Simulation summary

r²SCAN+U gives FeMnTeO₆ (space group Pc) a highest magnetic moment on any atom of 3.97 Bohr magnetons, a μ0M of 0.12 T and an E(lowest non-FM order) − E(FM) of -49.7 meV per magnetic atom.
r²SCAN+U+rVV10 gives CoO (space group P4/nmm) a highest magnetic moment on any atom of 2.50 Bohr magnetons, a μ0M of 0.00 T and an E(lowest non-FM order) − E(FM) of -73.3 meV per magnetic atom. In the lab, CoO (NaCl type) shows an ordered moment of 3.8 μB (for Co, low temperature, type 2 structure, moment 11.5 deg from [001], neutron diffraction).
DFT-PBE gives Be₂Gd₂O₅ (space group C2/c) a highest magnetic moment on any atom of 6.79 Bohr magnetons, a μ0M of 0.00 T and an E(lowest non-FM order) − E(FM) of -4 meV per magnetic atom.
r²SCAN+U predicts that FeCuRbF₆ (space group P1) has a highest magnetic moment on any atom of 4.03 Bohr magnetons, a μ0M of 0.00 T and an E(lowest non-FM order) − E(FM) of -51 meV per magnetic atom.
DFT-r2SCAN gives KOsP₂O₈ (space group C2/m) a highest magnetic moment on any atom of 1.30 Bohr magnetons, a μ0M of 0.00 T and an E(lowest non-FM order) − E(FM) of -67 meV per magnetic atom.
DFT-r2SCAN gives Fe₄SrBa₃O₁₀ (space group C2) a highest magnetic moment on any atom of 3.45 Bohr magnetons, a μ0M of 0.00 T and an E(lowest non-FM order) − E(FM) of -325 meV per magnetic atom.
DFT-r2SCAN predicts that IrLi₆KO₆ (space group R-3m) (remark: the magnetic order is undecided) has a highest magnetic moment on any atom of 0.90 Bohr magnetons, a μ0M of 0.17 T and an E(lowest non-FM order) − E(FM) of 1 meV per magnetic atom.
r²SCAN+U predicts that WCoLaNaO₆ (space group P2₁) has a highest magnetic moment on any atom of 2.61 Bohr magnetons, a μ0M of 0.00 T and an E(lowest non-FM order) − E(FM) of -4 meV per magnetic atom.
DFT-PBE gives Cr₂KO₄ (space group C2/m) a highest magnetic moment on any atom of 2.06 Bohr magnetons, a μ0M of 0.62 T, an absolute spin polarisation at the Fermi level of 100 % and an E(lowest non-FM order) − E(FM) of 0.0 meV per magnetic atom.
r²SCAN+U gives Fe₂OF₄ (space group I4/mmm) a highest magnetic moment on any atom of 3.75 Bohr magnetons, a μ0M of 0.00 T and an E(lowest non-FM order) − E(FM) of -290 meV per magnetic atom.
r²SCAN+rVV10 predicts that OsKO₂F₂ (space group C222₁) has a highest magnetic moment on any atom of 0.89 Bohr magnetons, a μ0M of 0.00 T and an E(lowest non-FM order) − E(FM) of -111 meV per magnetic atom.
r²SCAN+D3 gives GdSeI (space group Pmmn) a highest magnetic moment on any atom of 6.99 Bohr magnetons, a μ0M of 0.00 T and an E(lowest non-FM order) − E(FM) of -4 meV per magnetic atom.
DFT-PBE predicts that B2 TiCo (space group Pm-3m) has a highest magnetic moment on any atom of 0.98 Bohr magnetons, a μ0M of 0.38 T, an absolute spin polarisation at the Fermi level of 58 % and an E(lowest non-FM order) − E(FM) of 31 meV per magnetic atom.
DFT-r2SCAN gives Al₂Mg₅La₉ (space group P4/mmm) a highest magnetic moment on any atom of 0.50 Bohr magnetons, a μ0M of 0.00 T, an absolute spin polarisation at the Fermi level of 0.0 % and an E(lowest non-FM order) − E(FM) of -18.5 meV per magnetic atom.
r²SCAN+U gives CaCo4O5 (space group I-4) a highest magnetic moment on any atom of 2.44 Bohr magnetons, a μ0M of 0.00 T and an E(lowest non-FM order) − E(FM) of -66 meV per magnetic atom.
DFT-r2SCAN gives CdCeCsSe₃ (space group Cmcm) a highest magnetic moment on any atom of 1.02 Bohr magnetons, a μ0M of 0.00 T and an E(lowest non-FM order) − E(FM) of -1 meV per magnetic atom.
DFT-r2SCAN gives lanthanum orthoferrite (FeLaO₃) a highest magnetic moment on any atom of 3.80 Bohr magnetons, a μ0M of 0.00 T and an E(lowest non-FM order) − E(FM) of -311 meV per magnetic atom. In experiments on it, the ordered moment is 4.6 μB (for Fe) and the saturation magnetisation is 0.00829 T (orthoferrite (perovskite), 298 K, weak net moment of canted antiferromagnet).
DFT-r2SCAN predicts that OsRhLi₄O₆ (space group C2/m) has a highest magnetic moment on any atom of 1.31 Bohr magnetons, a μ0M of 0.00 T and an E(lowest non-FM order) − E(FM) of -9 meV per magnetic atom.
DFT-r2SCAN predicts that FeNaS₂ (space group R-3m) has a highest magnetic moment on any atom of 3.79 Bohr magnetons, a μ0M of 0.00 T and an E(lowest non-FM order) − E(FM) of -92.3 meV per magnetic atom.
DFT-r2SCAN gives MgSm₃C (space group Pm-3m) (remark: 4f moments left out) a highest magnetic moment on any atom of 0.21 Bohr magnetons, a μ0M of 0.09 T and an absolute spin polarisation at the Fermi level of 16 %.
DFT-r2SCAN gives Sn₄Nb (space group P4/mmm) a highest magnetic moment on any atom of 0.44 Bohr magnetons, a μ0M of 0.00 T, an absolute spin polarisation at the Fermi level of 0.0 % and an E(lowest non-FM order) − E(FM) of -24 meV per magnetic atom.
DFT-r2SCAN gives Sn₃NbK (space group Pm-3m) (remark: the magnetic order is undecided) a highest magnetic moment on any atom of 0.18 Bohr magnetons, a μ0M of 0.01 T, an absolute spin polarisation at the Fermi level of 36 % and an E(lowest non-FM order) − E(FM) of 3.3 meV per magnetic atom.
DFT-r2SCAN predicts that L21 GaHfCo₂ has a highest magnetic moment on any atom of 1.21 Bohr magnetons, a μ0M of 0.00 T, an absolute spin polarisation at the Fermi level of 0.0 % and an E(lowest non-FM order) − E(FM) of -54 meV per magnetic atom. Experiment gives GaHfCo2 (Fm-3m) a saturation moment per atom of 0.135 μB (at 4.2 or 5 K).
DFT-PBE gives Fe₃MnB₄ (space group Pm) a highest magnetic moment on any atom of 1.61 Bohr magnetons, a μ0M of 1.00 T, an absolute spin polarisation at the Fermi level of 66 % and an E(lowest non-FM order) − E(FM) of 54 meV per magnetic atom.